Computed values

Within r²SCAN, AcScIrO6 (space group P312) is found to have an E_hull of 9 meV/atom, a cohesive energy per atom of 5.99 eV per atom, a density of 7.10 g/cm^3 and an energy of formation including the spin-orbit interaction of -2.471 eV per atom. LiSrGdS3 (space group C2/m, no. 12) was studied in r²SCAN, where its E_hull equals 0.0 meV/atom, its cohesive energy per atom equals 4.91 eV per atom and its density equals 4.19 g/cm^3. C14H36Cd2Cl8N6 (space group P-1, no. 2) was studied in r²SCAN+rVV10, where its E_hull equals 138 meV/atom, its cohesive energy per atom equals 3.92 eV per atom and its density equals 1.87 g/cm^3. HgMnSe2 (space group P3m1, no. 156) was studied in r²SCAN+rVV10, where its E_hull equals 110 meV/atom, its cohesive energy per atom equals 2.88 eV per atom, its density equals 7.20 g/cm^3 and its energy of formation including the spin-orbit interaction equals -0.465 eV per atom. Within r²SCAN, Na3Np2PuS6 (space group C2/m) is found to have an E_hull of 0.0 meV/atom, a cohesive energy per atom of 4.68 eV per atom and a density of 5.66 g/cm^3. Within r²SCAN+rVV10, C19H16BrP (space group P21, no. 4) is found to have an E_hull of 184 meV/atom, a cohesive energy per atom of 5.10 eV per atom and a density of 1.61 g/cm^3. K2BeTe2 (space group Ibam, no. 72) was studied in r²SCAN+rVV10, where its E_hull equals 0.0 meV/atom, its cohesive energy per atom equals 3.11 eV per atom, its density equals 3.52 g/cm^3 and its energy of formation including the spin-orbit interaction equals -0.959 eV per atom. Within r²SCAN, Mg2WO5 (space group Cmcm, no. 63) is found to have an E_hull of 74 meV/atom, a cohesive energy per atom of 5.86 eV per atom, a density of 5.42 g/cm^3 and an energy of formation including the spin-orbit interaction of -2.654 eV per atom. Experimentally, Mg2WO5 (monoclinic) has a density of 5.6 g/cm³.